At the vdW-DF2 level, Ti2WC2Si (P3m1) shows a cell volume V (Z = 2) of 152.8 Å³.
At the r2SCAN level, SmSF (P4/nmm) shows a cell volume of 103.3 Å³ and a number of formula units Z of 2.
At the r2SCAN-L level, Sn8AuAgIr2 (#139) shows a volume of the conventional unit cell of 569.3 Å³ and a number of formula units Z of 2.
At the r2SCAN level, Eu2H6BBr (#25) shows a unit-cell volume of 127.2 Å³, a number of atoms in the cell of 10 and a volume per atom of 12.72 Å³.
At the PBEsol level, In2Ga2As3Sb (R3m) shows a volume of the conventional unit cell (hexagonal axes) of 646.1 Å³ and a number of atoms in the cell of 24.
According to r2SCAN, rock-salt LiCl (Fm-3m) has a unit cell volume (8 atoms) of 134.1 Å³.
According to PBEsol, ZrHfC2 (#59) has a unit cell volume (8 atoms) of 99.94 Å³.
According to optB88-vdW, TlRbO2 (#166) has a cell volume V (hexagonal axes, 12 atoms) of 209.6 Å³.
According to LDA, Cu2ZnGeSe4 (I-4) has a conventional cell volume (16 atoms) of 331.0 Å³.
At the r2SCAN+D4 level, (C4H6O4)(Br2) (#2) shows a unit cell volume (16 atoms) of 199.8 Å³.
According to PBE, α-Zr has a unit-cell volume (2 atoms) of 46.80 Å³.
According to PBEsol, K2Cu2CrTe4 (C2/m) has a cell volume (Z = 2) of 469.2 Å³.
According to PBEsol, NaFeHf2O6 (I-42m) (remark: not the ground state) has a cell volume V (20 atoms) of 239.4 Å³.
According to PBE, AlSc3N4 (#166) has a unit cell volume (hexagonal axes, 24 atoms) of 257.5 Å³.
According to HSE06, Sr2SiS4 (P21/m) has a volume of the unit cell (Z = 2) of 346.1 Å³ and a volume per atom of 24.72 Å³.
At the r2SCAN level, Sr3MgGe2 (Ibam) shows a cell volume (24 atoms) of 754.3 Å³.
At the PBEsol level, rhombohedral NiMnLa2O6 shows a volume of the unit cell (hexagonal axes, 30 atoms) of 337.9 Å³ and a volume per atom of 11.26 Å³.
At the r2SCAN level, Al2Ga2P3Sb (#160) shows a unit cell volume (hexagonal axes) of 538.7 Å³, a number of formula units Z of 3 and a volume per atom of 22.45 Å³.
According to PBEsol, K2YTlI6 (R3) has a unit cell volume (hexagonal axes) of 1357 Å³ and a number of atoms in the cell of 30.
At the PW91 level, VScPSb (#186) shows a unit cell volume of 150.0 Å³ and a number of formula units Z of 2.
According to r2SCAN, Ga12PtLu4 (#229) has a volume of the unit cell (Z = 2) of 604.5 Å³ and a volume per atom of 17.78 Å³.
At the B1WC level, ZnSrSSe (#160) shows a unit cell volume (hexagonal axes) of 265.9 Å³ and a number of formula units Z of 3.
According to r2SCANh, chalcopyrite AgAlS2 (I-42d) has a unit-cell volume (16 atoms) of 339.5 Å³.
According to PBEsol, LiBS2 (#122) has a unit-cell volume of 231.5 Å³, a number of atoms in the cell of 16 and a volume per atom of 14.47 Å³.